Simulation summary

r2SCAN+rVV10 predicts that Tl3NbSe4 (space group I-43m) has a rate of change of the band gap with pressure of -126 meV/GPa, a calculated volume deformation potential of the band gap a<sub>V</sub> of 3.28 eV, a calculated direct band gap deformation potential ∂E<sub>g</sub>,dir/∂ln V of 3.28 eV and a bulk modulus of 26.0 GPa.

r2SCAN+rVV10 predicts that Ba<sub>2</sub>InGaN (space group No. 11) has a mean net atomic charge of Ba from Bader analysis of 1.28 e, a mean net atomic charge of In from Bader analysis of -0.82 e, a mean net atomic charge of Ga from Bader analysis of -0.04 e and a mean net atomic charge of N from Bader analysis of -1.70 e.

DFT-r2SCAN predicts that SrLa<sub>3</sub>Pt (space group No. 11) has an enthalpy of formation of -0.48 eV per atom.

DFT-r2SCAN predicts that V<sub>2</sub>Ni<sub>13</sub> (space group No. 2) has an enthalpy of formation of -0.09 eV per atom.

DFT-r2SCAN predicts that Rb<sub>2</sub>KPb<sub>2</sub>F<sub>7</sub> (space group No. 12) has a per-atom electron population of the occupied Pb(6p) states of 0.8, an occupied Pb 6p band centre relative to the VBM of -3.61 eV, a per-atom electron population of the occupied F(2p) states of 5.7 and an occupied F 2p band centre relative to the VBM of -2.92 eV.

MACE-MPA-0 (machine-learned potential) gives SnGe<sub>4</sub>S<sub>2</sub>Se<sub>3</sub> (space group No. 160) a C<sub>44</sub> of 18.56 GPa, a Poisson's ratio (Voigt–Reuss–Hill average) of 0.302, a polycrystalline longitudinal sound velocity of 3.254 km/s, a polycrystalline transverse sound velocity of 1.734 km/s and a Debye temperature from elastic constants of 201.4 K.

DFT-r2SCAN gives a (1 1 0)-oriented NaScP<sub>2</sub>S<sub>6</sub> surface (space group No. 43) a surface formation energy of 0.31 J/m2.

DFT-r2SCAN gives a (1 2 1)-oriented BaMn<sub>4</sub>O<sub>8</sub> surface (space group No. 87) a work function φ of 4.24 eV.